DFT results

## ZnCdMg4O6 (Cm, No. 8)
PBE results
unit-cell volume: 323.6 Å³
number of formula units Z: 2

## In5Sn2 (C2/m, No. 12)
r2SCAN results
unit-cell volume: 373.8 Å³
number of formula units Z: 2
volume per atom: 26.70 Å³

## Ga4In (C2/m, No. 12)
PET-OMat-S (machine-learned potential) results
unit-cell volume: 218.6 Å³
number of atoms in the cell: 10

## CaHf2ZrN4 (Imma, No. 74)
r2SCAN results
unit-cell volume: 391.7 Å³
number of atoms in the cell: 32

## Ba2PdPt (P-3m1, No. 164)
r2SCAN results
unit-cell volume (Z = 1): 122.9 Å³
volume per atom: 30.72 Å³

## tetragonal Rb2TeBr6 (I4/m, No. 87)
r2SCAN+rVV10 results
unit-cell volume (Z = 2): 613.4 Å³

## In2AlSb3 (P3m1, No. 156)
PBE+D3(BJ) results
unit-cell volume (Z = 1): 198.8 Å³

## NaAg3Cl4 (P-43m, No. 215)
PBE results
unit-cell volume: 226.5 Å³
number of formula units Z: 1

## TlPdF3 (Pm-3m)
MS0 results
unit-cell volume: 78.89 Å³
number of formula units Z: 1
volume per atom: 15.78 Å³

## ZnZrRh (P4/nmm, No. 129)
PBEsol results
unit-cell volume (Z = 2): 96.02 Å³
volume per atom: 16.00 Å³

## ScIn2GaN4 (R-3m, No. 166)
SevenNet-l3i5 (machine-learned potential) results
unit-cell volume (hexagonal axes): 286.2 Å³
number of formula units Z: 3

## AuCu5 (Pmmn, No. 59)
PBEsol results
unit-cell volume (Z = 2): 150.2 Å³
volume per atom: 12.51 Å³

## KTlSnF6 (P-31c, No. 163)
r2SCAN results
unit-cell volume (Z = 2): 346.9 Å³
volume per atom: 19.27 Å³

## ZnTeO3 (Pnma, No. 62)
PBE0 results
unit-cell volume (20 atoms): 246.4 Å³
volume per atom: 12.32 Å³

## In3BAs4 (Pm, No. 6)
PBE results
unit-cell volume: 200.9 Å³
number of formula units Z: 1

## Cd2SeTe (P-4m2)
bond-order (force field) results
unit-cell volume: 122.5 Å³
number of formula units Z: 1